Computed values

Task: estimate the r2SCAN result for La21Fe8Sn7C12 (Fm-3m).
Answer: avg. spin mag. moment per Fe (share of total spin) 1.44 Bohr magnetons